DFT results

orthorhombic intermetallic Zr2RhIr [Cmcm] by DFT (r2SCAN) -> elastic stiffness C44 95.5 GPa, elastic stiffness C55 77.4 GPa, elastic stiffness C66 53.2 GPa
Ca2Pd2Sn3 [C2/m] by DFT (r2SCAN) -> ε2^inter(3 eV) 8.8, ε2^inter(5 eV) 7.1